We ran HSE06 + SOC on valence-band holes in ordered Mg0.5Zn0.5O [Pna21] and found that its Seebeck coefficient (1e+18 cm⁻³ doping, 900 K) is 855 uV/K, its Seebeck coefficient (1e+19 cm⁻³ doping, 900 K) is 656 uV/K, its Seebeck coefficient (1e+20 cm⁻³ doping, 900 K) is 458 uV/K and its Seebeck coefficient (1e+21 cm⁻³ doping, 900 K) is 264 uV/K. We ran r²SCAN + SOC on Br6MgTlV [C2] and found that its magnetization due to electron spin is 0.08 T. We ran r²SCAN+rVV10 on Ba2SnO4(001) (I4/mmm) grown on Ge(110) (Fd-3m), coincidence cell 3 and found that its work of separation is 0.687 J m⁻², its shortest film–substrate distance is 1.82 Å and its interface dipole barrier is -2.49 eV. When a (10-3) slab of N6Ta3Y [P21/m] (top layer N, then N and N, from the bulk band edges) is calculated with r²SCAN, the conduction band minimum below the vacuum level is 4.73 eV. We ran SCAN+rVV10 on NaO8P3 [C2/m] and found that its median energy of optical transitions is 13.86 eV. We ran r²SCAN + SOC on Ca2N4PaSc [P2/m] and found that its valence-band spin splitting is 0.00 meV, its k-linear spin-splitting coefficient of the valence band is 0.00 eV Å, its CB spin splitting is 0.00 meV and its spin-splitting coefficient α for conduction electrons is 0.00 eV Å. When O6Pt2Ti [C2/m] is calculated with r²SCAN+U, the ΔE_f is -1.55 eV per atom. When an aluminum-on-magnesium substitution in ordered Mg0.25Cd0.5Zn0.25O [Imma] (growth conditions giving the lowest defect formation energy) is calculated with r²SCAN with HSE06 band edges (remark: further charges may be stable), the formation energy (E_F = E_g/2) is -0.46 eV. We ran HSE on Ta6O [C2/m] (-2.4% biaxial strain in the (001) plane) and found that its mean atomic volume is 15.8 A^3/atom. We ran r²SCAN on PtRu4Y5 [P4/mmm] and found that its dip position in the reflection spectrum is 450 nm and its reflectance at the dip is 37 %. We ran SevenNet-l3i5 (machine-learned potential) on Pd5Ru4 [I4/mmm] and found that its softest optical mode frequency at q = 0 (negative if unstable) is 80.51 cm⁻¹. When Ir2SiO7 [P2] is calculated with r²SCAN+rVV10, the ΔE_f is -1.44 eV per atom.